DFT results

When LiSrP [P4/nmm] is calculated with HISS+SOC, the cell volume V is 129.2 Å³ and the number of formula units Z is 2.

We ran PET-MAD-S 1.6 (machine-learned potential) on V₅Pt₃ [P4̄m2] and found that its unit-cell volume is 111.8 Å³ and its number of atoms in the cell is 8.

We ran HISS+SOC on Mg3MoAs4 [Pmn21] and found that its volume of the unit cell (Z = 2) is 414.2 Å³ and its volume per atom is 25.89 Å³.

When SiGe2N4 [Fd-3m] is calculated with DFT-PBEsol, the unit cell volume (56 atoms) is 526.4 Å³ and the volume per atom is 9.399 Å³.

We ran DFT-r2SCAN on MnZr3O [Cmcm] and found that its unit-cell volume (Z = 4) is 323.0 Å³.

We ran DFT-HSE06 on potassium tetrasilicate [P6₃/m] and found that its volume of the conventional unit cell (30 atoms) is 363.3 Å³.

We ran DFT-r2SCAN on NbPdS₂ [P6̄m2] and found that its unit cell volume is 71.91 Å³, its number of formula units Z is 1 and its volume per atom is 17.98 Å³.

When Sr₂PtSO₆ [I4/m] is calculated with DFT-PBE, the unit cell volume is 245.0 Å³ and the number of formula units Z is 2.

When Na2HCl [R-3m] is calculated with DFT (LDA), the unit cell volume (hexagonal axes, 12 atoms) is 206.3 Å³.

We ran r²SCAN+rVV10 on Cr₂Te₂ICl [Pmm2] and found that its cell volume V (6 atoms) is 163.8 Å³ and its volume per atom is 27.30 Å³.

We ran DFT-r2SCAN on LaInPO [R-3m] and found that its volume of the conventional unit cell (hexagonal axes) is 529.2 Å³, its number of atoms in the cell is 24 and its volume per atom is 22.05 Å³.

We ran revTPSS on K2NiF4-type Sr₂ZrO₄ and found that its volume of the unit cell (14 atoms) is 218.7 Å³.

When AuInSb [P3m1] is calculated with PET-OMAD-S (machine-learned potential), the volume of the conventional unit cell (Z = 1) is 72.40 Å³.

We ran DFT-r2SCAN on Zn₂TaN₃ [Cmc2₁] and found that its volume of the conventional unit cell is 301.9 Å³, its number of atoms in the cell is 24 and its volume per atom is 12.58 Å³.

When RePt₉ [P6̄m2] is calculated with PET-OMAD-S (machine-learned potential), the unit cell volume is 150.2 Å³ and the number of formula units Z is 1.

When C4H12N2S2Zn [C2/c] is calculated with r²SCAN+rVV10, the cell volume V is 816.5 Å³, the number of formula units Z is 4 and the volume per atom is 9.720 Å³.